Calculated properties

- Al2SbAs in P3m1: PBE+D3(BJ) unit cell volume (4 atoms) 103.5 Å³
- Pt5CdSi in P4/mmm: r²SCAN unit cell volume 111.0 Å³, number of formula units Z 1
- CoPtIr2Ge2Si6 in Pm: GGA-PBEsol unit cell volume (12 atoms) 182.2 Å³
- Ga5PAs2Sb2 in Imm2: r²SCAN unit cell volume (20 atoms) 489.6 Å³, volume per atom 24.48 Å³
- RbLuFeO3 in Cmcm: r2SCAN+U unit cell volume 401.0 Å³, number of atoms in the cell 24
- β-Nb2C: r²SCAN unit cell volume 126.3 Å³, number of formula units Z 3
- V5Re6Si in Cmmm: GGA-PBEsol unit cell volume 323.7 Å³, number of formula units Z 2
- LaAuSiH in P-3m1: r²SCAN unit cell volume (Z = 2) 140.8 Å³
- Y6GeC2Se3 in C2/m: r²SCAN unit cell volume (24 atoms) 524.2 Å³
- Sc9Al3N2 in P-3m1: r²SCAN unit cell volume (14 atoms) 259.6 Å³
- MgCdSe2 in P3m1: PET-MAD-S 1.6 (machine-learned potential) unit cell volume 110.2 Å³, number of formula units Z 1
- MnZrCl6 in R-3: r2SCAN+U+rVV10 unit cell volume (hexagonal axes) 574.1 Å³, number of formula units Z 3